Calculated properties

r²SCAN gives Pt2Cu5Ni (I4/mmm) (-2% biaxial strain in the (100) plane) a lowest optical phonon frequency at Γ (imaginary shown as negative) of 63.97 cm^-1.
rVV10 predicts that Sn2MgBeSb4 (I-42m, tetragonal) has a lowest optical phonon frequency at Γ (imaginary shown as negative) of 47.87 cm^-1.
PBEsol predicts that TaTlK2Se4 (I-42m, tetragonal) has a lowest optical phonon frequency at Γ (imaginary shown as negative) of 39.09 cm^-1, a mean high-frequency relative permittivity of 5.647, a long-wavelength index of refraction (isotropic average) of 2.376 and a n_e − n_o of 0.424.
PET-MAD-S 1.6 (machine-learned potential) gives In2CaI4 (C2/m, monoclinic) a lowest optical phonon frequency at Γ (imaginary shown as negative) of 25.99 cm^-1.
PBEsol gives LiRbTeCl6 (P312, trigonal) a lowest optical phonon frequency at Γ (imaginary shown as negative) of 42.42 cm^-1.
HSE06 gives D022 Pd3Ta (under uniaxial strain of +3.6% in the [100] direction) a lowest optical phonon frequency at Γ (imaginary shown as negative) of 108.8 cm^-1.
SevenNet-l3i5 (machine-learned potential) predicts that MgCu2Zn2O5 (R3m) (on the lattice of MgCd2Zn2O5) has a lowest optical phonon frequency at Γ (imaginary shown as negative) of 45.53 cm^-1.
N12 gives Hf2Ge2SeS (P4mm, tetragonal) a lowest optical phonon frequency at Γ (imaginary shown as negative) of 92.93 cm^-1.
PBEsol predicts that RhCo4 (I4/m, tetragonal) has a lowest optical phonon frequency at Γ (imaginary shown as negative) of 164.9 cm^-1.
GFN1-xTB (tight binding) gives SiSn (Cm) (at 1.5 GPa) (remark: doubtful: this method may have relaxed the cell to another structure than the given one) a lowest optical phonon frequency at Γ (imaginary shown as negative) of 24.73 cm^-1.
PET-MAD-S 1.6 (machine-learned potential) gives Au5YBa2S6 (C2/m, monoclinic) a lowest optical phonon frequency at Γ (imaginary shown as negative) of -57.72 cm^-1.
r²SCAN predicts that NbAg4 (I4/m) (on the lattice of NbPd4) has a lowest optical phonon frequency at Γ (imaginary shown as negative) of 141.9 cm^-1.
r²SCAN gives Zn2CdTe3 (Cc, monoclinic) a lowest optical phonon frequency at Γ (imaginary shown as negative) of 36.97 cm^-1, a mean high-frequency relative permittivity of 7.786 and a long-wavelength index of refraction (isotropic average) of 2.790.
PET-OMat-S+D3(BJ) (machine-learned potential) gives C10H4F3NO2S (P21/c, monoclinic) (8 GPa) a lowest optical phonon frequency at Γ (imaginary shown as negative) of 15.34 cm^-1.
MACE-MPA-0 (machine-learned potential) predicts that Bi4S2SeTe3 (Imm2) has a lowest optical phonon frequency at Γ (imaginary shown as negative) of -79.79 cm^-1.
HSE06 gives Sc4SnC2Sb (P-6m2) a lowest optical phonon frequency at Γ (imaginary shown as negative) of 61.17 cm^-1.